DFT results

1. tetragonal zinc aluminum selenide in I$\bar{4}$, tetragonal, V$_{Zn}$ center: r2SCAN with HSE06 band edges emission width at 300 K (electron capture at charge -1) 0.35 eV
2. monoclinic RhSbP in P2$_{1}$/c, monoclinic: r2SCAN + spin-orbit coupling valence spin splitting 0.00 meV, valence spin splitting coefficient α 0.00 eV Å, conduction spin splitting 0.00 meV, conduction spin splitting coefficient α 0.00 eV Å
3. Si(001)/Nb$_{3}$Ga$_{2}$ interface: r2SCAN with HSE06 band edges (remark: this method failed its lab check) electron barrier 0.33 eV, hole barrier 0.79 eV
4. monoclinic MnFe in C2/m, monoclinic: r2SCAN states at the Fermi level 0.60 per eV per atom
5. hexagonal BaSrSn$_{6}$ in P$\bar{6}$m2, hexagonal: r2SCAN mean Bader charge (Ba) 1.21 e, mean Bader charge (Sr) 1.40 e, mean Bader charge (Sn) -0.43 e
6. trigonal GeSn$_{4}$S$_{7}$Se$_{3}$ in P3m1, trigonal: SOGGA (remark: doubtful: it includes the strain energy of another functional's geometry) formation energy -0.37 eV/atom
7. orthorhombic Hf$_{2}$ZrMn in Cmcm, orthorhombic: r2SCAN states at the Fermi level 0.69 per eV per atom
8. interface of AlP with InGaAs (In fraction 0.4375) grown on GaAs(001): HSE06 + spin-orbit coupling electron barrier from the first layer into the second -0.0353 eV, hole barrier from the first layer into the second -1.07 eV, calculated first layer's gap 1.89 eV, calculated second layer's gap 0.784 eV